Simulation summary

## ZrAl [R-3m], temperature: 1200
PET-OMAD, anharmonic (SCPH), on a structure that the potential relaxed and DFT didn't results
vibrational entropy at 1200 K from SCPH with a machine-learning potential: 123.0 J/(mol K)
lowest temperature of dynamical stability from SCPH with an MLIP: 0.0 K
anharmonicity measure σ^A at 1200 K without zero-point motion (SCPH, machine-learned potential): 0.27